{"formula": "monoclinic NaTl₂In₃Cl₆", "sg": "C2/m", "xc": "r2SCAN+rVV10", "electron density of states mass [m_e]": 0.52, "effective density of conduction states at 300 K [per cm³]": 9.3e+18, "distance to the next conduction band [eV]": 0.90, "hole mass [m_e]": 0.62, "hole density of states mass [m_e]": 1.1, "effective density of valence states at 300 K [per cm³]": 2.7e+19}